Simulation summary

| crystal | symmetry | method | result |
|---|---|---|---|
| K2NpIr3O12 | R-3m | r²SCAN | energy above hull 51 meV/atom; cohesive energy 4.92 eV/atom; states at Fermi level 0.23 per eV per atom; unenhanced Sommerfeld coefficient 9.7 mJ/(mol K²); density 6.64 g/cm³ |
| Ca$_{3}$Pd$_{2}$In$_{3}$Ge | P$\bar{6}$2m | r²SCAN | energy above hull 89 meV/atom; cohesive energy 3.49 eV/atom; states at Fermi level 0.31 per eV per atom; unenhanced Sommerfeld coefficient 6.66 mJ/(mol K²); density 5.99 g/cm³ |
| VFe$_{14}$Si | Cmmm | r²SCAN | energy above hull 13 meV/atom; cohesive energy 4.76 eV/atom; states at Fermi level 0.54 per eV per atom; unenhanced Sommerfeld coefficient 20.5 mJ/(mol K²); density 7.63 g/cm³ |
| Mg$_{5}$PtAu$_{2}$ | Pbam | r²SCAN | energy above hull 32 meV/atom; cohesive energy 3.23 eV/atom; states at Fermi level 0.33 per eV per atom; unenhanced Sommerfeld coefficient 6.24 mJ/(mol K²); density 8.24 g/cm³; formation energy with spin-orbit coupling -0.588 eV/atom |